Simulation summary

1. AlAs$_{2}$Ga (P3m1): DFT-PBEsol conventional cell volume 91.96 Å³, number of formula units Z 1, volume per atom 22.99 Å³
2. AsCuSr (P6$_{3}$/mmc): vdW-DF-C09 conventional cell volume 130.3 Å³, number of formula units Z 2
3. Hg$_{2}$Nb$_{2}$O$_{6}$Se (I-42d): DFT-r2SCAN conventional cell volume (Z = 4) 648.6 Å³
4. OPtS (Cmmm): DFT-PBE conventional cell volume 177.4 Å³, number of atoms in the cell 12
5. MoTe$_{4}$W (P-6m2): rev-vdW-DF2 conventional cell volume 153.9 Å³, number of formula units Z 1
6. Hf$_{2}$LaO$_{6}$Rb (Pmc2$_{1}$): DFT-r2SCAN conventional cell volume 279.2 Å³, number of atoms in the cell 20
7. cobaltosic oxide (Fd-3m): PBE0 conventional cell volume 522.5 Å³, number of atoms in the cell 56
8. Ag2CuP2O7 (C2/c): r2SCAN+U conventional cell volume (Z = 4) 645.6 Å³
9. SrPtAuAl5 (Imm2): PET-OMAD-S (machine-learned potential) conventional cell volume 303.8 Å³, number of atoms in the cell 16, volume per atom 18.98 Å³
10. Mo (Im-3m): DFT-PBE conventional cell volume 31.50 Å³, number of atoms in the cell 2
11. C$_{2}$Cd$_{2}$Fe$_{3}$Ni$_{3}$ (P4mm): DFT-PBE conventional cell volume (10 atoms) 116.9 Å³
12. SiSrZr (P4/nmm): DFT-r2SCAN conventional cell volume (6 atoms) 161.7 Å³
13. DySnZn (P6$_{3}$/mmc): DFT-r2SCAN conventional cell volume (12 atoms) 275.3 Å³, volume per atom 22.94 Å³
14. B$_{2}$BaO$_{3}$S$_{3}$Zr (P1): DFT-r2SCAN conventional cell volume 178.5 Å³, number of formula units Z 1
15. Co$_{4}$Sb$_{3}$SnZr$_{8}$ (Cm): DFT-PBEsol conventional cell volume (Z = 2) 615.7 Å³, volume per atom 19.24 Å³
16. KO$_{6}$Sn$_{2}$Y (Fm-3m): DFT-PBEsol conventional cell volume 518.1 Å³, number of atoms in the cell 40
17. Lu$_{2}$O$_{8}$V$_{3}$ (C2/m): DFT-r2SCAN conventional cell volume 302.2 Å³, number of formula units Z 2, volume per atom 11.62 Å³
18. ordered La$_{2}$Os$_{2}$Al$_{0.5}$Ga$_{0.5}$ (C2): DFT-PBEsol conventional cell volume 435.9 Å³, number of atoms in the cell 20
19. MgCdAl4O8 (F-43m): vdW-DF2 conventional cell volume 613.4 Å³, number of formula units Z 4, volume per atom 10.95 Å³
20. rhombohedral perovskite AlBiO$_{3}$: DFT-PBEsol conventional cell volume (hexagonal axes, 30 atoms) 330.3 Å³
21. CsS$_{2}$Tb (P6$_{3}$/mmc): r2SCAN+rVV10 conventional cell volume 230.1 Å³, number of formula units Z 2
22. HfSi$_{4}$TaV$_{2}$ (Pmmm): MACE-MPA-0 (machine-learned potential) conventional cell volume 117.2 Å³, number of formula units Z 1
23. CdF$_{7}$HfTl (Cmcm): DFT-r2SCAN conventional cell volume 639.6 Å³, number of atoms in the cell 40
24. 4H-gold (P6$_{3}$/mmc): DFT (LDA) conventional cell volume 66.29 Å³, number of atoms in the cell 4
25. CoGa$_{3}$ (P4$_{2}$/mnm): vdW-DF2 conventional cell volume (Z = 4) 287.2 Å³
26. Fe$_{2}$Ni$_{5}$V (I4/mmm): DFT-PBEsol (remark: doubtful) conventional cell volume (16 atoms) 172.9 Å³
27. CoLa$_{2}$NiO$_{6}$ (R-3): r2SCAN+rVV10 conventional cell volume (hexagonal axes, 30 atoms) 336.9 Å³, volume per atom 11.23 Å³
28. B$_{3}$Co$_{10}$Mn (Fm-3m): DFT-r2SCAN conventional cell volume (112 atoms) 1116 Å³
29. HfTe$_{6}$TiZr (R3): rVV10 conventional cell volume (hexagonal axes, Z = 3) 817.5 Å³
30. rubidium hexafluorotantalate(V) (P6$_{3}$/mmc): DFT-r2SCAN conventional cell volume (16 atoms) 418.2 Å³, volume per atom 26.14 Å³
31. chalcopyrite cadmium germanium diarsenide: SevenNet-0 (machine-learned potential) conventional cell volume (Z = 4) 422.6 Å³
32. Lu$_{3}$O$_{7}$Sb (P-1): DFT-r2SCAN conventional cell volume 278.3 Å³, number of atoms in the cell 22